DFT results

crystal	symmetry	case	theory	result
CZGeSe	I-4	-	HSE06 with spin–orbit coupling	undoped electrical conductivity over relaxation time at 600 K 0.00021 ×10¹⁸ per Ω m s; undoped electrical conductivity over relaxation time at 900 K 0.011 ×10¹⁸ per Ω m s
PtSSe3Zr	Pm	neutral sulfur antisite on the platinum site, 24-site supercell, all Δμ = 0 relative to the elemental phases	r2SCAN+D3(BJ)	defect formation enthalpy ΔHf 2.50 eV
h-boron nitride	P6_3/mmc	boron interstitial	r2SCAN+rVV10 with HSE06 band edges	zero-phonon line (ZPL) for electron capture at q = +3 3.45 eV; luminescence band width at 300 K for capture of an electron by the defect with charge +3 0.66 eV
Ge2LaNi3	P6_3/mmc	-	DFT-r2SCAN	4s-projected electron count per Ge site in the occupied bands 1.4; band center ε_4s − EF of occupied Ge states -9.15 eV; 4p-projected electron count per Ge site in the occupied bands 3.1; band center ε_4p − EF of occupied Ge states -3.46 eV